Calculated properties

crystal	functional	p-type Fermi-level pinning energy relative to the valence band maximum [eV]	n-type doping limit below the CBM [eV]
X2 phase yttrium orthosilicate	r²SCAN with HSE06 band edges	1.08	0.56